a-Zr0.76Al0.24O1.88
functional: r2SCAN+rVV10
remark: a learned potential made the glass
density: 5.037 g/cm³
Young's modulus: 133.440 GPa
mean coordination of the cations: 6.083
mean bond length: 2.077 Å
formation energy: -3.556 eV/atom